Computed values

Task: estimate the DFT (r2SCAN) result for the (10-10) facet of F6 K2 Ti1 (P-3m1, #164) (top layer K, then F, from the bulk band edges).
Answer: surface electron affinity 2.41 eV

Task: estimate the HISS+SOC result for the (110) facet of ordered PbS0.5Se0.5 (I41/amd, #141) (10.6 Å film).
Answer: surface electron affinity 4.78 eV

Task: estimate the DFT (PBEsol) result for a (11-20)-cut slab of Bi1 Na1 Rb1 Tl1 (about 11 Å thick (on the ordered crystal's own axes), with K for the outermost Na).
Answer: electron affinity 1.88 eV

Q: What does DFT (r2SCAN) give for the (11-20) facet of F6 Ga1 Ru1 (R-3, #148) (top layer 2 F, then F, from the bulk band edges)?
A: The surface electron affinity is 6.44 eV.

Q: What does hybrid DFT (HSE06) give for the (001) facet of Ag2 Ba2 Ni1 O2 Se2 (I4/mmm, #139) (top layer a half-occupied layer of Ag, then Se, from the bulk band edges)?
A: The surface electron affinity is 4.08 eV.

Task: estimate the DFT (r2SCAN) result for the (100) facet of Pd3 Pt1 S4 (P42/m, #84) (top layer a half-occupied layer of Pd, then Pd and 2 S, from the bulk band edges).
Answer: surface electron affinity 5.23 eV

Task: estimate the r²SCAN+rVV10 result for the (100) facet of NaH2AsO4·H2O (P21/m, #11) (top layer a half-occupied layer of Na, then 2 O, from the bulk band edges).
Answer: surface electron affinity 1.95 eV

Task: estimate the PBEsol+D3 result for the (100) facet of ordered In0.4Ga0.6Sb (I-4m2, #119) (4.4 Å film).
Answer: surface electron affinity 3.80 eV

Task: estimate the DFT (r2SCAN) result for the (111) surface of half-Heusler TiCoSb (F-43m) (ending in Ti over Co, from the bulk band edges).
Answer: surface electron affinity 2.83 eV

Task: estimate the hybrid DFT (HSE06) result for the (100) facet of ordered Mg0.5Zn0.5O (Pmc21, #26) (top layer MgO, then ZnO, from the bulk band edges).
Answer: surface electron affinity 2.41 eV

Task: estimate the HSE06+D3 result for a 2D sheet of As1 Se2 (C2, #5) (1 layer).
Answer: surface electron affinity 3.19 eV

Q: What does HISS give for the (11-20) surface of MgZn2N2 (P-3m1) (6.6 Å film)?
A: The surface electron affinity is 2.99 eV.

Q: What does hybrid DFT (HSE06) give for the (001) facet of I2 O8 U1 (P21/c, #14) (top layer O, then I, a half-occupied layer of O and O, from the bulk band edges)?
A: The surface electron affinity is 3.57 eV.

Q: What does hybrid DFT (HSE06) give for the (10-14) facet of Ca4 Mg1 Se5 (R-3m, #166) (top layer Se (out of CaSe), then Ca (out of CaSe), Se (out of CaSe), Ca (out of CaSe) and MgSe, from the bulk band edges)?
A: The surface electron affinity is 3.19 eV.

Task: estimate the DFT (r2SCAN) result for the (001) facet of orthorhombic SrSnO3 (Pnma, #62) (top layer 2 O, then O, from the bulk band edges).
Answer: surface electron affinity 4.03 eV

Q: What does r²SCAN+rVV10 give for the (101) facet of Bi4 F2 O1 Sr8 (I4/mmm, #139) (top layer a half-occupied layer of SrO, then Sr, from the bulk band edges)?
A: The surface electron affinity is 1.53 eV.